Computed values

We ran r2SCAN on DySrCsSe3 (P21/c) and found that its density is 5.30 g/cm³ and its energy above competing phases is 38 meV/atom.
We ran r2SCAN on IrUGe (Pnma) and found that its density is 14.63 g/cm³, its energy above competing phases is -104 meV/atom, its cohesive energy is 6.25 eV/atom and its states at Fermi level is 0.49 per eV per atom.
When RhRuZrY4N (I4mm) is calculated with r2SCAN, the density is 6.70 g/cm³, the energy above competing phases is 179 meV/atom, the cohesive energy is 5.59 eV/atom and the states at Fermi level is 0.44 per eV per atom.
When SmPd5Ag4 (Cmmm) is calculated with r2SCAN, the density is 10.89 g/cm³, the energy above competing phases is 17 meV/atom and the states at Fermi level is 0.23 per eV per atom.
We ran r2SCAN on Ti2MnRu (P4/mmm) and found that its density is 7.47 g/cm³.
We ran r2SCAN+rVV10 on melt-quenched amorphous Ge16Sb21Se40S23 (at.%) (remark: a learned potential made the glass) and found that its density is 4.27 g/cm³.
When Ti3RhC2 (P63/mmc) is calculated with r2SCAN, the density is 6.32 g/cm³, the energy above competing phases is 50 meV/atom, the cohesive energy is 6.67 eV/atom and the states at Fermi level is 0.31 per eV per atom.
When Al8Ir4Fe3 (Pm-3m) is calculated with r2SCAN, the density is 9.51 g/cm³.